Simulation summary

lead monotelluride (PbTe) [No. 221], 4.5 GPa by r2SCAN meta-GGA → lattice constant a 3.873 angstrom, crystal density 9.570 g cm⁻³, ⟨d_NN⟩ 3.354 angstrom, shortest Te nearest-neighbour distance 3.354 angstrom, longest Te bond length in the first coordination shell 3.354 angstrom, volumetric change -8.394 % [measured: PbTe (Fm-3m) at ambient pressure: density 8.16 g/cm³ (300 K)]
BaO3Sn2 [No. 15], Sb_Sn, at the chemical potential limit most favorable to the defect by r²SCAN with HSE06 band edges (remark: further charges may be stable) → defect formation energy at the valence band maximum (q = 0) 0.99 eV
BrP5Y6 [No. 12] by r2SCAN meta-GGA → absorptive part of the interband relative permittivity at 0.5 eV 6.0, absorptive part of the interband relative permittivity at 0.75 eV 3.3, absorptive part of the interband relative permittivity at 1 eV 2.3, absorptive part of the interband relative permittivity at 1.25 eV 1.4, absorptive part of the interband relative permittivity at 1.5 eV 0.95, absorptive part of the interband relative permittivity at 2 eV 2.1
Li4NiMoO6 [C2] by r²SCAN+U → energy above the hull (EAH) 37 meV atom⁻¹, crystal density 4.34 g cm⁻³